First-principles data

LiBe2BO4 (Pc) | r2SCAN | heat of formation: -2.7 eV/atom
Cs2GeCl5I (I4mm) | LDA (remark: doubtful: it includes the strain energy of another functional's geometry) | heat of formation: -1.5 eV/atom
sodium silver antimonide (Na3Ag3Sb2) (R-3m) | MS1 | heat of formation: -0.3 eV/atom
intermetallic Au3Sn (Pmmn) | HSE06 | heat of formation: 0.0 eV/atom
strontium aluminum nitride (Sr3Al3N5) (P-1) | r2SCAN | heat of formation: -1.3 eV/atom
SrZnSO5 (C2/c) | HSE06 | heat of formation: -1.5 eV/atom
Zr4Co2As5 (P-3m1) | r2SCAN | heat of formation: -0.9 eV/atom
cesium lanthanum fluoride (Cs3LaF6) (Ia-3) | r²SCAN+rVV10 | heat of formation: -3.5 eV/atom
lead tin selenide (PbSnSe2) (P4/nmm) | HSE06 (remark: doubtful: it includes the strain energy of another functional's geometry) | heat of formation: -0.5 eV/atom
Ga4AlN2P3 (R3m) | HSE06 (remark: doubtful: it includes the strain energy of another functional's geometry) | heat of formation: -0.3 eV/atom
YZnAl (P63/mmc) | TM (remark: doubtful: it includes the strain energy of another functional's geometry) | heat of formation: -0.5 eV/atom
intermetallic InBi (P4/nmm) | r²SCAN+rVV10 | heat of formation: 0.0 eV/atom